Simulation summary

DFT-r2SCAN predicts that CaMg9Ni3 in C2/m, monoclinic has a unit cell volume (Z = 2) of 498.7 Å³. MACE-MPA-0 (machine-learned potential) predicts that PdCo2Ge2 in P4/mbm has a unit cell volume of 127.9 Å³, a number of atoms in the cell of 10 and a volume per atom of 12.79 Å³. r²SCAN+U predicts that HgPuO4 in P21/c, monoclinic has a unit cell volume of 198.8 Å³, a number of atoms in the cell of 12 and a volume per atom of 16.57 Å³. SevenNet-l3i5 (machine-learned potential) predicts that Sc2NiC4 in Ibam, orthorhombic has a unit cell volume of 310.9 Å³ and a number of atoms in the cell of 28.